First-principles data

* Ga₅AlAs₄Sb₂ (P3m1, #156): PET-OMAD-S (machine-learned potential) unit cell volume (Z = 1) 295.3 Å³
* RuTe2 (Pa-3): DFT (r2SCAN) volume of the conventional unit cell 266.8 Å³, number of atoms in the cell 12, volume per atom 22.23 Å³
* ZrTa₃Si₄ (Pm, #6): DFT-PBEsol volume of the unit cell (8 atoms) 124.5 Å³
* Na3Ce2YS6 (C2/m): DFT (r2SCAN) unit cell volume (24 atoms) 580.1 Å³, volume per atom 24.17 Å³
* In5AsSb4 (I-4): DFT (LDA) unit cell volume 653.5 Å³, number of formula units Z 2
* MnHfO₃ (R3c, #161): r2SCAN+U cell volume (hexagonal axes) 361.5 Å³, number of formula units Z 6
* RuFe (Cmmm, #65): DFT-PBE cell volume V (4 atoms) 52.88 Å³, volume per atom 13.22 Å³
* ZrMo₂O₈ (P3̄m1, #164): PET-OMat-S+D3(BJ) (machine-learned potential) unit cell volume (11 atoms) 182.6 Å³, volume per atom 16.60 Å³
* FeAl3O6 (R3): r2SCAN+U unit cell volume (hexagonal axes, Z = 3) 267.6 Å³, volume per atom 8.920 Å³
* Cs2SnCl2I2 (I4/mmm): PET-OMAD-S+D3(BJ) (machine-learned potential) unit cell volume (Z = 2) 542.1 Å³, volume per atom 38.72 Å³
* chalcopyrite MgSiAs₂: DFT-PBE cell volume 385.7 Å³, number of formula units Z 4, volume per atom 24.10 Å³
* Zn₂STe (Cm, #8): SevenNet-0 (machine-learned potential) unit cell volume 791.2 Å³, number of formula units Z 8